Simulation summary

- Pd3Ag/Ru(0001) at −1.5% strain, 120 °C: RPBE energies in a Boltzmann average over cells with 0 to 3 CO CO surface coverage 0.24 ML